Simulation summary

Compound, Symmetry, Theory, Result
Hg3MoSe2F6, "P-1, #2", r²SCAN+U, size of the spin moment per molybdenum atom with spin-orbit interaction included 1.09 μ_B; net spin moment with SOC 2.00 μB per formula unit
Li3CrU2S6, P-1, r²SCAN, size of the spin moment per chromium atom with spin-orbit interaction included 3.46 μ_B; size of the spin moment per uranium atom with spin-orbit interaction included 2.13 μ_B; net spin moment with SOC 8.78 μB per formula unit
TaRuRhAl, "F-43m, #216", r²SCAN, size of the spin moment per ruthenium atom with spin-orbit interaction included 0.28 μ_B; size of the spin moment per rhodium atom with spin-orbit interaction included 0.33 μ_B; net spin moment with SOC 0.67 μB per formula unit
RaRh2O6, "P-31m, #162", r²SCAN, size of the spin moment per rhodium atom with spin-orbit interaction included 0.43 μ_B
K3InNp2O9, "P-3m1, #164", r²SCAN+U, size of the spin moment per neptunium atom with spin-orbit interaction included 0.98 μ_B
CmCoH4, Cmcm, r²SCAN, Cm-site μ_spin magnitude (incl. SO coupling) 6.13 μ_B; size of the spin moment per cobalt atom with spin-orbit interaction included 1.29 μ_B
WCoNiRu, "Pmmm, #47", r²SCAN, size of the spin moment per cobalt atom with spin-orbit interaction included 1.49 μ_B
CsGdTe2, "P63/mmc, #194", r²SCAN+rVV10, size of the spin moment per gadolinium atom with spin-orbit interaction included 7.01 μ_B
TiAuGa, "Cmcm, #63", r²SCAN, size of the spin moment per titanium atom with spin-orbit interaction included 0.19 μ_B
Pd3V4Te16, C2/m, r²SCAN+rVV10, size of the spin moment per vanadium atom with spin-orbit interaction included 1.45 μ_B; net spin moment with SOC 0.22 μB per formula unit
HgPu(PO4)2, C2/m, r²SCAN, size of the spin moment per plutonium atom with spin-orbit interaction included 3.36 μ_B; net spin moment with SOC 3.83 μB per formula unit
IrBrCl3, "Cc, #9", r²SCAN+rVV10, size of the spin moment per iridium atom with spin-orbit interaction included 0.26 μ_B; size of the spin moment per bromine atom with spin-orbit interaction included 0.13 μ_B